Simulation summary

Formula  Symmetry  Functional  Acoustic-phonon resistivity share ρ_ac/ρ for electrons (nearest 5%) [%]  Electron transport lifetime τ_tr [fs]  Best-axis electron mobility from a full-matrix-element calculation [cm2/V·s]  Magnitude of the Seebeck coefficient at an electron concentration of 10¹⁸ cm⁻³ in that model [uV/K]  m*_DOS (electrons, HSE06 bands) [m_0]  μ_n in the basal plane of a hexagonal, trigonal or tetragonal structure [cm2/V·s]
AgZn2BO4  I-42m  PBEsol, with HSE06's band energies  5  32  180  300  0.33  180